First-principles data

| formula | space group | case | method | result |
|---|---|---|---|---|
| tetragonal CdHgZn2Se4 | #111 | strained +1.5% in shear between [110] and [001] | DFT (r2SCAN) | lowest optical phonon at the zone centre (negative if imaginary) 31.53 cm⁻¹ |
| monoclinic BiScSn6O16 | #12 | - | DFT (r2SCAN) | formation energy -1.91 eV per atom |
| Co3NiPt12 | P4/mmm | - | DFT (r2SCAN) | computed band gap with spin-orbit coupling 0.00 eV |
| Tl2PaI4Br2 | C2/m | - | r²SCAN+rVV10 | computed band gap 1.06 eV |
| orthorhombic ScNiSn | #62 | - | DFT (r2SCAN) | wavelength (dip in reflectance) 400 nm; reflectance (dip in reflectance) 40 % |
| CsBaLaCl6 | P-31c | - | r²SCAN+rVV10 | formation energy -2.70 eV per atom |
| tetragonal LaMoPO | #129 | - | DFT (r2SCAN) | shear modulus 45.0 GPa; Young's modulus 119 GPa; Poisson ratio 0.32; density 6.49 g/cm³; hydrostatic bulk modulus 111 GPa; universal anisotropy index 1.3 |
| triclinic Eu2As6O11 | #1 | - | DFT (r2SCAN) | electrons per atom (filled shells, Eu 5d) 0.7; band centre from the valence band top (filled shells, Eu 5d) -6.37 eV; electrons per atom (filled shells, Eu 4f) 6.9; band centre from the valence band top (filled shells, Eu 4f) -0.19 eV; electrons per atom (filled shells, As 4s) 1.3; band centre from the valence band top (filled shells, As 4s) -10.56 eV |
| wurtzite AlN | P63mc | - | DFT (r2SCAN) | distance to the next valence band 0.13 eV |
| monoclinic Zn11Ga17Al | #8 | - | DFT (r2SCAN) | field gradient Vzz (Al) -0.46 ×10²¹ V/m²; field gradient's asymmetry (Al) 0.46; quadrupole coupling size (Al) 1.62 MHz; highest NQR line (Al) 0.468 MHz |
| KLi2Cu3As2 | R-3m | - | DFT (r2SCAN) | formation energy -0.42 eV per atom |
| Li2Te(110) with a La2Hf2O7(110) overlayer | - | - | r²SCAN+rVV10 with HSE06 band edges | valence offset (film less substrate) -2.11 eV; conduction offset (film less substrate) 0.88 eV |
| cassiterite (tin dioxide) | - | ε_biax = -1% in the (110) plane | mBEEF | energy relative to the unstrained cell 5.734 meV/atom; mean in-plane stress, positive in tension -6.109 GPa |
| C6H6NO8PrS | P-1 | - | r²SCAN+rVV10 | formation energy -1.02 eV per atom |
| BaIrPtGa2 | P4/nmm | neutral Pt-on-Ir antisite, 30-atom cell | r²SCAN+SOC | density of states within about 0.4 eV of the Fermi level 0.427 states/eV per atom |
| monoclinic LiAcMgSe3 | #11 | - | DFT (r2SCAN) | electron effective mass 0.59 electron masses |